Simulation summary

When tin on the zinc site (Sn_Zn) in chalcopyrite ZnSnP₂ in I4̄2d (at the chemical potential limit most favorable to the defect) is calculated with r2SCAN with HSE06 band edges, the ΔH_f (E_F = E_VBM + E_g/2) is 0.89 eV.